DFT results

Q: What does BEEF-vdW give for the magnesium platinum silver germanide Mg₄PtAgGe₂ (space group No. 187)?
A: The conventional cell volume is 155.7 Å³ and the number of atoms in the cell is 8.

Task: estimate the r2SCAN+U result for Cs₂Ni(NO₃)₄ (space group No. 2).
Answer: conventional cell volume (Z = 2) 604.2 Å³

Task: estimate the HSE06 result for CsMgBr3 (space group P63/mmc).
Answer: conventional cell volume (10 atoms) 342.3 Å³

Q: What does r2SCAN give for intermetallic In₃Au₄Sn (space group No. 229)?
A: The conventional cell volume is 337.0 Å³, the number of formula units Z is 2 and the volume per atom is 21.06 Å³.

Q: What does PBEsol give for PtNiCu2 (space group Pmm2)?
A: The conventional cell volume is 48.55 Å³ and the number of atoms in the cell is 4.

Task: estimate the r2SCAN result for HfWCN (space group P3m1).
Answer: conventional cell volume (8 atoms) 90.95 Å³

Q: What does r2SCAN give for the lithium indium antimonide LiInSb₄ (space group No. 62)?
A: The conventional cell volume (Z = 4) is 763.2 Å³.

Q: What does PBE give for the tantalum vanadium nitride Ta₃V₃N₄ (space group No. 99)?
A: The conventional cell volume is 110.8 Å³ and the number of atoms in the cell is 10.

Task: estimate the PBE result for the calcium osmium silicide CaOs₂Si₂ (space group No. 139).
Answer: conventional cell volume 172.0 Å³, number of atoms in the cell 10 and volume per atom 17.20 Å³

Q: What does r2SCAN give for CaYSeS (space group No. 99)?
A: The conventional cell volume is 185.9 Å³ and the number of atoms in the cell is 8.

Task: estimate the r2SCAN result for intermetallic YPd₄ (space group No. 74).
Answer: conventional cell volume 340.4 Å³ and number of formula units Z 4

Task: estimate the PBEsol result for Pt (space group No. 63).
Answer: conventional cell volume 60.52 Å³ and number of atoms in the cell 4